DFT-r2SCAN run on WMoO6 (P21/c) finished: conventional cell volume = 426.9 Å³, number of atoms in the cell = 32
OFR2 run on Zn2SnSe4 (P-42m) finished: conventional cell volume (7 atoms) = 174.3 Å³
r2SCANh run on LiCa7Si8Te8O48 (P1) finished: conventional cell volume (72 atoms) = 841.7 Å³
DFT-r2SCAN run on CaLa2SnO6 (R-3) finished: conventional cell volume (hexagonal axes) = 434.4 Å³, number of formula units Z = 3
BEEF-vdW run on MgCdHg2Se4 (P4mm) finished: conventional cell volume = 195.6 Å³, number of formula units Z = 1
r2SCAN+rVV10 run on Y6GeSe4 (Cmcm) finished: conventional cell volume = 1084 Å³, number of formula units Z = 4, volume per atom = 24.64 Å³
HSE12 run on AgIr2Cu21 (P2/m) finished: conventional cell volume = 299.4 Å³, number of formula units Z = 1
DFT-PBE run on Zr5Mn5Si6 (P31m) finished: conventional cell volume = 252.2 Å³, number of atoms in the cell = 16
r2SCAN+D3(BJ) run on chromium diiodide (Cmc21) finished: conventional cell volume (12 atoms) = 401.5 Å³, volume per atom = 33.46 Å³
DFT-r2SCAN run on YAgSe2 (P212121) finished: conventional cell volume (Z = 4) = 399.0 Å³
PET-MAD-S 1.6 (machine-learned potential) run on Y2Pt3ZnCd2 (Cm) finished: conventional cell volume = 321.3 Å³, number of formula units Z = 2
r2SCAN-L run on Zr2Ag (I4/mmm) finished: conventional cell volume (Z = 2) = 128.9 Å³, volume per atom = 21.49 Å³
MACE-MPA-0 (machine-learned potential) run on H4SnNBr3 (R3) finished: conventional cell volume (hexagonal axes) = 628.8 Å³, number of atoms in the cell = 27, volume per atom = 23.29 Å³
DFT-PBEsol run on HfZrSi2C4 (P3m1) finished: conventional cell volume = 104.5 Å³, number of formula units Z = 1
r2SCANh run on Mg3Mo2H18 (P-3) finished: conventional cell volume (Z = 1) = 184.2 Å³, volume per atom = 8.010 Å³
DFT-r2SCAN run on CoRhO3 (R3c) finished: conventional cell volume (hexagonal axes, 30 atoms) = 284.7 Å³, volume per atom = 9.490 Å³